DFT results

We ran DFT-r2SCAN on Al$_{12}$La$_2$Pd$_7$ in P$\bar{6}$ and found that its ε′(633 nm) is -0.21 and its ε″(633 nm) is 20.
We ran r2SCAN+rVV10 on BiGe$_4$Te$_5$ in Immm and found that its ε′(633 nm) is -33 and its ε″(633 nm) is 37.
We ran DFT-r2SCAN on Sc2Au in Pnma and found that its ε′(633 nm) is -1.4 and its ε″(633 nm) is 17.
We ran DFT-r2SCAN on MgPd$_{12}$Sc$_3$ in P4/mmm and found that its ε′(633 nm) is 18 and its ε″(633 nm) is 20.
We ran DFT-r2SCAN on SrIrPdSi2 in I-4m2 and found that its ε′(633 nm) is -5.1 and its ε″(633 nm) is 12.
When AlLaSc$_2$ in P4/mmm is calculated with DFT-r2SCAN, the ε′(633 nm) is -7.1 and the ε″(633 nm) is 23.
We ran r2SCAN+rVV10 on NbNi2TeSe in Pnma and found that its ε′(633 nm) is 5.5 and its ε″(633 nm) is 17.
When In$_2$Pd$_4$Zn$_3$ in C2/m is calculated with DFT-r2SCAN, the ε′(633 nm) is -9.9 and the ε″(633 nm) is 8.8.
When MgNiSn$_2$ in Cmcm is calculated with DFT-r2SCAN, the ε′(633 nm) is -6.9 and the ε″(633 nm) is 25.
We ran DFT-r2SCAN on Hf$_4$NO in I4$_1$md and found that its ε′(633 nm) is 3.0 and its ε″(633 nm) is 13.
When Au$_2$HfRh in Pmmn is calculated with DFT-r2SCAN, the ε′(633 nm) is 7.4 and the ε″(633 nm) is 18.
When Al$_2$Ru$_3$Sn in P4/mmm is calculated with DFT-r2SCAN, the ε′(633 nm) is 5.4 and the ε″(633 nm) is 7.2.